| Formula | Space group | Case | Method | Lifetime of holes at 2 eV by G0W0 [fs] | Inelastic mean free path of holes at 2 eV by G0W0 [nm] | Inelastic mean free path of electrons at 5 eV by G0W0 [nm] |
|---|---|---|---|---|---|---|
| Zn₃AsS₂ | Imm2, orthorhombic | start: r²SCAN | G₀W₀@r²SCAN | 2.5 | 0.9 | 2.1 |